{"compound": "BaScSi", "space_group": "P4/nmm", "method": "GGA-PBEsol", "unit-cell volume (6 atoms) [Å³]": 167.7}